First-principles data

| Formula | Symmetry | Method | Result |
|---|---|---|---|
| In3Ba5 | No. 130 | DFT (r2SCAN) | Ba 5d partial density of states at the Fermi level per eV per Ba atom 0.65; In 5s partial density of states at the Fermi level per eV per In atom 0.012; In 5p partial density of states at the Fermi level per eV per In atom 1.00 |
| Pd5Mg4Ca | No. 123 | DFT (r2SCAN) | Ca 3d partial density of states at the Fermi level per eV per Ca atom 0.37; Pd 4d partial density of states at the Fermi level per eV per Pd atom 0.17 |